{"compound": "pilsenite (Bi4Te3)", "space_group": "R-3m", "method": "HSE06 with spin-orbit coupling", "HSE06 band gap including spin–orbit coupling [eV]": 0.00, "topological bandgap Eg,topo (HSE06) [eV]": 0.00}